- cubic perovskite HfPbO3: HSE06 unit-cell volume (Z = 1) 70.55 Å³
- CuCo4C4 (P-3m1, trigonal): r2SCAN unit-cell volume 541.1 Å³, number of formula units Z 6
- AlEu2SiO6 (C2, monoclinic): r2SCAN unit-cell volume (40 atoms) 546.0 Å³, volume per atom 13.65 Å³
- WNb2TaTe8 (Imm2, orthorhombic): r2SCAN+rVV10 unit-cell volume 640.0 Å³, number of formula units Z 2